With r²SCAN with independent particles and HSE06's gap, at 589 nm, we obtain for orthorhombic Ca₃MgN₄Ti in Pnna a refractive-index anisotropy Δn at 589 nm (when below the direct energy gap) of 0.095 and a real part of the refractive index at 589 nm (provided the direct gap exceeds the photon energy) of 2.40.

Calculations on rhombohedral Al₂MgS₄ in R-3m with r²SCAN+rVV10 with independent particles and HSE06's gap, at 589 nm yield a refractive-index anisotropy Δn at 589 nm (when below the direct energy gap) of 0.066 and a real part of the refractive index at 589 nm (provided the direct gap exceeds the photon energy) of 2.25.